[HSE12s] Cd6Co (space group R-3, #148) (remark: doubtful): unit cell volume (hexagonal axes) = 435.6 Å³, number of formula units Z = 3, volume per atom = 20.74 Å³
[DFT (PBE)] HfNbAlC (space group P63mc, #186): volume of the conventional unit cell (Z = 2) = 124.6 Å³
[OFR2] Ba4SeS5 (space group Cm): volume of the conventional unit cell = 577.5 Å³, number of formula units Z = 2
[DFT (PBEsol)] Ni2CuGa (space group P4/mmm, #123): volume of the unit cell (4 atoms) = 44.93 Å³, volume per atom = 11.23 Å³
[DFT (PBEsol)] Pd3Ru3GeSi2 (space group P-6, #174): volume of the conventional unit cell (9 atoms) = 126.3 Å³
[r²SCAN+U] Sr2Mn(BO3)2 (space group R-3m): cell volume (hexagonal axes) = 392.4 Å³, number of formula units Z = 3, volume per atom = 11.89 Å³
[DFT-LDA] Sn2SiGeO8 (space group P1, #1): cell volume V = 204.2 Å³, number of formula units Z = 1, volume per atom = 17.02 Å³
[DFT (PBEsol)] CdHgSSe (space group R3m, #160): unit-cell volume (hexagonal axes) = 321.7 Å³, number of formula units Z = 3
[PET-MAD-S 1.6 (machine-learned potential)] ordered BaMo0.5W2.5Se3 (space group Pm, #6): conventional cell volume (14 atoms) = 319.2 Å³
[DFT (PBE)] Mo2P3F3 (space group Cmmm, #65): unit-cell volume = 330.5 Å³, number of formula units Z = 2
[DFT (PBEsol)] ZrTiHf2O8 (space group Immm): unit cell volume = 286.4 Å³, number of atoms in the cell = 24
[HSE06 hybrid DFT] IrPdO4 (space group Cmmm, #65): volume of the unit cell (Z = 2) = 126.3 Å³
[r2SCAN meta-GGA] Sr8Ti7GeO24 (space group R-3, #148): cell volume V (hexagonal axes, 120 atoms) = 1416 Å³
[DFT (PBEsol)] Pt2ZnB (space group Imma, #74): unit cell volume = 219.2 Å³, number of formula units Z = 4
[r²SCAN+U] CuMgFeO3 (space group P4/nmm, #129): volume of the unit cell = 115.9 Å³, number of atoms in the cell = 12
[r2SCAN meta-GGA] BaSn2 (space group Pnma): volume of the conventional unit cell = 894.9 Å³, number of atoms in the cell = 24, volume per atom = 37.29 Å³
[HSE06 hybrid DFT] Ru5Ir (space group P-62m, #189): volume of the unit cell (Z = 1) = 79.85 Å³
[DFT (PBE)] WC (space group P63mc, #186): volume of the unit cell = 50.69 Å³, number of formula units Z = 2
[DFT (PBEsol)] BeZnS2 (space group Pmn21): unit cell volume (8 atoms) = 132.7 Å³, volume per atom = 16.59 Å³
[DFT (PBE)] Ta2CS2 (space group R3m, #160): volume of the conventional unit cell (hexagonal axes) = 275.1 Å³, number of atoms in the cell = 15
[DFT (PBEsol)] Cs2Li2OIBr (space group I4mm, #107): unit-cell volume (Z = 2) = 392.6 Å³, volume per atom = 28.04 Å³
[PBEsol+D3] ordered InP0.5As0.25Sb0.25 (space group R3m, #160): unit cell volume (hexagonal axes) = 675.2 Å³, number of atoms in the cell = 24
[r2SCAN meta-GGA] Li2TiS2 (space group P-3m1, #164): cell volume = 78.40 Å³, number of formula units Z = 1
[r2SCAN meta-GGA] Sr2PtI (space group P21/m, #11): cell volume V = 263.6 Å³, number of atoms in the cell = 8, volume per atom = 32.95 Å³
[r2SCAN meta-GGA] Ca2HoBiO6 (space group R3, #146): unit cell volume (hexagonal axes, 30 atoms) = 425.1 Å³
[HSE06 hybrid DFT] Mg2Pb (space group P42/mnm, #136): unit-cell volume = 185.8 Å³, number of atoms in the cell = 6
[DFT-LDA] cubic GeTe: volume of the unit cell (Z = 4) = 203.8 Å³, volume per atom = 25.48 Å³
[DFT (PBE)] NiAs-type PtBi (space group P63/mmc, #194): volume of the unit cell (4 atoms) = 94.65 Å³, volume per atom = 23.66 Å³
[rev-vdW-DF2] PbSb2Te4 (space group R-3m, #166): conventional cell volume (hexagonal axes, 21 atoms) = 692.4 Å³
[r2SCAN meta-GGA] RhPdZnGe (space group P4mm): unit cell volume (4 atoms) = 56.58 Å³
[r2SCAN meta-GGA] BaSr2Y6O12 (space group P-6, #174): cell volume = 315.2 Å³, number of formula units Z = 1
[PET-OMAD-S (machine-learned potential)] Pb3ZnSTe3 (space group Amm2, #38): cell volume V (Z = 2) = 495.4 Å³, volume per atom = 30.96 Å³